Q: What does DFT-r2SCAN give for Ba3Pd2Zn4 (C2/m) (remark: metallic, and in good metals electrons carry most of the heat)?
A: The B/G ratio is 3.54, the vl is 2.97 km/s, the transverse wave speed cT is 1.35 km/s, the average elastic wave velocity vm is 1.52 km/s, the Debye temperature (ΘD) is 150 K and the κ_min is 0.35 W/m·K.

Task: estimate the DFT-r2SCAN result for Dy3Zn11 (Immm) (remark: metallic, and in good metals electrons carry most of the heat).
Answer: B/G ratio 1.96, vl 4.18 km/s, transverse wave speed cT 2.30 km/s, average elastic wave velocity vm 2.57 km/s, Debye temperature (ΘD) 296 K and κ_min 0.73 W/m·K

Q: What does DFT-r2SCAN give for VMoC (P3m1) (remark: metallic, and in good metals electrons carry most of the heat)?
A: The B/G ratio is 1.70, the vl is 7.83 km/s, the transverse wave speed cT is 4.50 km/s, the average elastic wave velocity vm is 4.99 km/s, the Debye temperature (ΘD) is 656 K and the κ_min is 1.8 W/m·K.

Q: What does DFT-r2SCAN give for Hf2AgAu (P4mm) (remark: metallic, and in good metals electrons carry most of the heat)?
A: The B/G ratio is 2.28, the vl is 3.95 km/s, the transverse wave speed cT is 2.08 km/s, the average elastic wave velocity vm is 2.32 km/s, the Debye temperature (ΘD) is 258 K and the κ_min is 0.63 W/m·K.